{"compound": "In₃AlP₄", "space_group": "Pmm2", "method": "PBE", "cell volume [Å³]": 199.0, "number of formula units Z": 1, "volume per atom [Å³]": 24.88}
{"compound": "PbSi₇C₂", "space_group": "Imm2", "method": "PBEsol", "cell volume [Å³]": 312.2, "number of formula units Z": 2}
{"compound": "Ni₆TaSb", "space_group": "Cmmm", "method": "vdW-DF2", "cell volume [Å³]": 219.3, "number of atoms in the cell": 16}
{"compound": "ordered MnZr₀.₅Ti₀.₅O₃", "space_group": "R3", "method": "PET-OMat-S (machine-learned potential)", "cell volume (hexagonal axes) [Å³]": 358.6, "number of atoms in the cell": 30}